| Compound | Symmetry | Case | Theory | Volume [Å3/atom] |
|---|---|---|---|---|
| Ag2As2S7 | C2/m | - | PET-MAD-S 1.6 (machine-learned potential) | 24.8 |
| Ga3BN3P | P3m1 | - | DFT-r2SCAN | 11.6 |
| ordered Mg0.75Zn0.25O | Pm-3m | at 10 GPa | DFT-HSE06 | 8.9 |
| ordered Mg0.125Zn0.875S | P3m1 | - | DFT-PBEsol | 19.6 |
| Pt7Rh4Ta | P-1 | - | DFT-r2SCAN | 14.9 |
| CrHgO4 | Pnma | - | DFT-r2SCAN | 15.1 |
| ordered Ba0.75Ca0.25I2 | Cm | - | r2SCAN+rVV10 | 45.6 |
| Y2Ni2O5 | Pmc21 | - | r2SCAN+U | 11.3 |